At the HSE06 level, the (010) surface of triclinic WO3 (P-1) (ending in 2 O over W2O3, from the bulk band edges) shows a surface ionization energy of 8.88 eV.